formula  space group  system  functional  result
Fr3Rb2IO6  C2/m, no. 12  -  r2SCAN shifted to the HSE06 gap  refractive index (589 nm, nearly ⊥ bc plane) 1.83; real part of the refractive index for E ∥ b at 589 nm 1.85; refractive index n for 589 nm light polarised at 5° to the c axis 1.86
YAuSe2  Pmn2_1, no. 31  -  r2SCAN+rVV10  4d orbital population per Y atom (occupied states) 1.7; 5d orbital population per Au atom (occupied states) 9.6; occupied Au 5d band center relative to the valence band maximum -3.15 eV; 4p orbital population per Se atom (occupied states) 4.7; occupied Se 4p band center relative to the valence band maximum -2.66 eV
SnS  P2_1/m, no. 11  +3% biaxial strain in the (010) plane  HSE06  longest S bond length in the first coordination shell 3.383 angstrom; ε⊥ (normal to the (010) plane) -1.373 %
CoIr3  R-3m, no. 166  -  r²SCAN  abs(m_spin) on Co (SOC) 1.94 μB; abs(m_spin) on Ir (SOC) 0.13 μB; total spin magnetic moment with spin-orbit coupling 1.96 μB per formula unit